crystal  space group  method  formation energy referenced to the P42/nmc phases of HfO2 and ZrO2 [meV/atom]
Zr3HfO8  I-42m  SevenNet-0 (machine-learned potential)  -0.429